Si8Te7S (space group R3m) | r2SCAN+rVV10 | unit cell volume (hexagonal axes) 1165 Å³ | number of formula units Z 3
fcc aluminum | r2SCAN meta-GGA | cell volume (4 atoms) 63.48 Å³
VWO4 (space group Pmc2_1) | DFT (PBEsol) | unit-cell volume 135.8 Å³ | number of formula units Z 2
Re4Os5B (space group P-3m1) | r2SCAN meta-GGA | volume of the conventional unit cell (Z = 2) 269.6 Å³
BaNi3Cu2 (space group P6/mmm) | DFT (PBEsol) | cell volume V 89.30 Å³ | number of atoms in the cell 6 | volume per atom 14.88 Å³
CdAlBr5 (space group Immm) | PET-MAD-S 1.6 (machine-learned potential) | cell volume 422.5 Å³ | number of atoms in the cell 14
ordered Sn0.125Si0.875 (space group Pmm2) | PET-OMAD-S (machine-learned potential) | cell volume 172.1 Å³ | number of atoms in the cell 8 | volume per atom 21.52 Å³
Sr2SnAgN (space group P4/mmm) | DFT-LDA | conventional cell volume (Z = 1) 115.8 Å³
Li2Ni3RuO8 (space group R-3) | r2SCAN+U | unit cell volume (hexagonal axes) 418.7 Å³ | number of formula units Z 3 | volume per atom 9.970 Å³
ordered Sc0.5In0.5N (space group P4/mmm) | DFT-LDA | cell volume (4 atoms) 46.60 Å³ | volume per atom 11.65 Å³
Hf2Zr3VN6 (space group P-62m) | DFT-LDA | volume of the conventional unit cell (Z = 1) 130.9 Å³
ordered Sn0.4Si0.1Ge0.5 (space group Cm) | DFT (PBEsol) | unit cell volume 537.6 Å³ | number of atoms in the cell 20 | volume per atom 26.88 Å³
Ag2PdO2 (space group Immm) | PBE0 | volume of the conventional unit cell 139.5 Å³ | number of atoms in the cell 10
RbCaRhF6 (space group F-43m) | PET-MAD-S 1.6 (machine-learned potential) | cell volume (Z = 4) 504.2 Å³ | volume per atom 14.01 Å³
defect chalcopyrite zinc gallium selenide (space group I-4) | DFT (PBE) | volume of the conventional unit cell 350.8 Å³ | number of formula units Z 2 | volume per atom 25.06 Å³
LiNbO3-type FeInO3 | r2SCAN meta-GGA | unit cell volume (hexagonal axes) 338.7 Å³ | number of atoms in the cell 30
RePd (space group P-6m2) | r2SCAN+rVV10 | unit-cell volume (Z = 1) 28.86 Å³
Sr3MgZn3 (space group Imm2) | r2SCAN meta-GGA | unit cell volume 430.5 Å³ | number of formula units Z 2 | volume per atom 30.75 Å³
RbKAlF5 (space group Pmmm) | r2SCAN meta-GGA | unit-cell volume 136.1 Å³ | number of atoms in the cell 8
Mn3FeZn2Al2 (space group Fmmm) | DFT (PBEsol) | cell volume V (32 atoms) 401.8 Å³
Zr2SnS6 (space group C2/m) | rVV10 | cell volume V 422.8 Å³ | number of formula units Z 2
Nb3Pt2 (space group I4/mmm) | r2SCAN+SOC | unit cell volume 170.3 Å³ | number of atoms in the cell 10 | volume per atom 17.03 Å³
KH (space group Fm-3m) | PET-OMAD-S (machine-learned potential) | volume of the conventional unit cell 176.2 Å³ | number of formula units Z 4
MoVS2Se2 (space group P3m1) | PBE+D3(BJ) | unit-cell volume (6 atoms) 108.6 Å³ | volume per atom 18.10 Å³
niobium nitride (space group I4_1md) | r2SCAN meta-GGA | cell volume (8 atoms) 86.94 Å³ | volume per atom 10.87 Å³
BaAuSn (space group Pnma) | DFT (PBEsol) | unit cell volume (12 atoms) 330.2 Å³
AlBSb2 (space group Pmma) | DFT-LDA | volume of the conventional unit cell 198.5 Å³ | number of atoms in the cell 8
NaCl-type yttrium monosulfide | PW91 | unit-cell volume 169.3 Å³ | number of formula units Z 4
TaVO5 (space group I4mm) | DFT (PBE) | unit cell volume 243.2 Å³ | number of atoms in the cell 14
CoMn (space group Pm-3m) | DFT (PBEsol) | unit cell volume (Z = 1) 22.17 Å³
Ge2MnSe4 (space group R-3m) | r2SCAN+rVV10 | unit cell volume (hexagonal axes, 21 atoms) 460.7 Å³
NaTl-type LiCd | PET-OMat-S (machine-learned potential) | unit cell volume 307.5 Å³ | number of formula units Z 8